Within r2SCAN+rVV10, β-HgS (space group F-43m) is found to have a mass density of 7.54 g/cm^3, an atomization energy per atom of 2.11 eV atom⁻¹ and an electronic density of states at the Fermi level N(E_F) of 0.004 per eV per atom. As measured, HgS (F-43m) has a density of 7.7 g/cm³ (zincblende, 300 K) and a cohesive energy of 95 kcal/mol (four-coordinate structure).
Within DFT (PBEsol), RbBi2NbSe6 (space group C2/m) is found to have a mass density of 5.992 g/cm^3, a mean nearest-neighbour distance of 2.670 Å, an a-axis lattice constant of 16.11 Å, a unit-cell edge length b of 7.046 Å, a unit-cell parameter c of 11.13 Å and a cell angle beta (conventional cell) of 110.1 °.
Zr6Ga2C (space group P21/c) was studied in DFT (r2SCAN), where its mass density equals 6.50 g/cm^3, its ΔE vs. competing phases equals 98 meV atom⁻¹, its atomization energy per atom equals 5.78 eV atom⁻¹ and its electronic density of states at the Fermi level N(E_F) equals 0.79 per eV per atom.
Li2MgCdHfO5 (space group Cm) was studied in DFT (r2SCAN), where its mass density equals 6.53 g/cm^3, its ΔE vs. competing phases equals 50 meV atom⁻¹ and its atomization energy per atom equals 5.25 eV atom⁻¹.
Zr3PtB3 (space group Cmcm) was studied in DFT (r2SCAN), where its mass density equals 8.83 g/cm^3, its ΔE vs. competing phases equals 79 meV atom⁻¹, its atomization energy per atom equals 6.86 eV atom⁻¹ and its electronic density of states at the Fermi level N(E_F) equals 0.31 per eV per atom.
Within DFT (r2SCAN), Sc4Ti3WN8 (space group R-3m) is found to have a mass density of 6.22 g/cm^3, an atomization energy per atom of 6.64 eV atom⁻¹ and an electronic density of states at the Fermi level N(E_F) of 0.34 per eV per atom.
SrBiNbO5 (space group P2_1/c) was studied in r2SCAN+rVV10, where its mass density equals 6.08 g/cm^3, its ΔE vs. competing phases equals 66 meV atom⁻¹ and its atomization energy per atom equals 5.79 eV atom⁻¹.
Within DFT (PBEsol), NaLiAgP (space group F-43m) is found to have a mass density of 4.398 g/cm^3, a mean nearest-neighbour distance of 2.745 Å, an a-axis lattice constant of 6.340 Å and an average of the 8 shortest interatomic distances from the P site of 2.745 Å.
rhombohedral GeTe was studied in r2SCAN+rVV10, where its mass density equals 6.11 g/cm^3 and its atomization energy per atom equals 3.32 eV atom⁻¹. In experiments on it, the density is 6.14 g/cm³ and the cohesive energy is 589 kJ/mol, or 3.05 eV per atom (heats of formation).
Within hybrid DFT (HSE06), NaCuClI (space group P3m1) is found to have a mass density of 3.491 g/cm^3, a mean nearest-neighbour distance of 2.519 Å, an a-axis lattice constant of 4.409 Å, a unit-cell parameter c of 7.033 Å and an average distance d_avg from Cl to the 4 nearest atoms of 2.575 Å.
Within r2SCAN+rVV10, La2ZnRhSe6 (space group P2_1/c) is found to have a mass density of 6.72 g/cm^3, a ΔE vs. competing phases of 59 meV atom⁻¹ and an atomization energy per atom of 4.66 eV atom⁻¹.
Zr6AlGe (space group Cm) was studied in DFT (r2SCAN), where its mass density equals 6.36 g/cm^3, its ΔE vs. competing phases equals 36 meV atom⁻¹ and its electronic density of states at the Fermi level N(E_F) equals 0.60 per eV per atom.
Li3Ca2 (space group R-3m) was studied in DFT (r2SCAN), where its mass density equals 1.11 g/cm^3, its ΔE vs. competing phases equals 25 meV atom⁻¹, its atomization energy per atom equals 1.78 eV atom⁻¹ and its electronic density of states at the Fermi level N(E_F) equals 0.81 per eV per atom.
Within DFT (r2SCAN), Y3Fe4Rh2Si6 (space group I4/mmm) is found to have a mass density of 6.01 g/cm^3, an atomization energy per atom of 5.43 eV atom⁻¹ and an electronic density of states at the Fermi level N(E_F) of 0.348 per eV per atom.
Bi2SeS2 (space group Pnma) was studied in r2SCAN+rVV10, where its mass density equals 7.00 g/cm^3, its ΔE vs. competing phases equals 13 meV atom⁻¹ and its atomization energy per atom equals 3.23 eV atom⁻¹.
Within DFT (r2SCAN), monoclinic SrNb2O6 is found to have a mass density of 5.14 g/cm^3, a ΔE vs. competing phases of -32 meV atom⁻¹ and an atomization energy per atom of 6.65 eV atom⁻¹. Experiment gives SrNb2O6 (P21/c) a density of 5.11 g/cm³ (monoclinic, 298 K).